MACE-MPA-0 (machine-learned potential) run on ordered Sn0.5Ge0.5S0.25Se0.75 [I4/mmm, No. 139], at 2 GPa finished: mean atomic volume = 23.8 Å^3/atom
r²SCAN run on Y2TeSe [R3m] finished: mean atomic volume = 26.6 Å^3/atom
r²SCAN run on LiS8 [Cm, No. 8] finished: mean atomic volume = 22.1 Å^3/atom
r²SCAN run on CaAm2B2O6 [C2/m, No. 12] finished: mean atomic volume = 12.6 Å^3/atom
r²SCAN run on Fe2Zr3Si3 [Cmcm, No. 63] finished: mean atomic volume = 16.0 Å^3/atom
r²SCAN run on YPd5Al2 [I4/mmm] finished: mean atomic volume = 15.7 Å^3/atom
r²SCAN run on Nb4Li3O12 [P1, No. 1] finished: mean atomic volume = 11.3 Å^3/atom
r²SCAN run on Cu3Ni [Pm-3m, No. 221] finished: mean atomic volume = 11.1 Å^3/atom
r2SCAN+rVV10 run on SnPuCsTe3 [P2_1/m, No. 11] finished: mean atomic volume = 41.3 Å^3/atom
r²SCAN run on Mg2ZnS3 [P63/mcm] finished: mean atomic volume = 18.7 Å^3/atom
r²SCAN run on AlZn2Pt2PdHf3 [Amm2, No. 38] finished: mean atomic volume = 17.1 Å^3/atom
r²SCAN run on MgRb2CsBr5 [Immm, No. 71], -1.5% isotropic strain within the (100) plane finished: mean atomic volume = 36.5 Å^3/atom